Simulation summary

| Crystal | Space group | Theory | Constant-volume heat capacity at 50 K [J/(mol K)] | Constant-volume heat capacity at 100 K [J/(mol K)] | Constant-volume heat capacity at 200 K [J/(mol K)] | Constant-volume heat capacity at 298 K [J/(mol K)] | Constant-volume heat capacity at 600 K [J/(mol K)] | Constant-volume heat capacity at 1000 K [J/(mol K)] |
|---|---|---|---|---|---|---|---|---|
| NiPdV2O8 | P-3m1 | r2SCAN+U | 24 | 85 | 174 | 218 | 271 | 288 |
| B2 IrAl | - | r2SCAN meta-GGA | 9.2 | 23.6 | 39.0 | 44.2 | 48.4 | 49.4 |
| tetragonal Th₃Ge₂ | No. 127 | r2SCAN meta-GGA | 60.5 | 100.0 | 117.5 | 121.5 | 124.0 | 124.5 |
| hexagonal GeSb2Te4 | R-3m | r2SCAN+rVV10 | 103.6 | 150.5 | 168.0 | 171.5 | 173.6 | 174.3 |
| orthorhombic BaDy₂MnO₅ | No. 62 | r2SCAN+U | 41.4 | 95.4 | 161.1 | 189.9 | 214.2 | 220.5 |
| rhombohedral InZr₂(PO₄)₃ | No. 167 | r2SCAN meta-GGA | 70 | 144 | 241 | 302 | 391 | 425 |
| trigonal Pb₃Zn₃(TeO₆)(PO₄)₂ | No. 150 | r2SCAN meta-GGA | 120 | 223 | 347 | 423 | 520 | 552 |
| triclinic C₁₀H₁₆O₄S₂ | No. 2 | r2SCAN+rVV10 | 70 | 131 | 208 | 285 | 477 | 608 |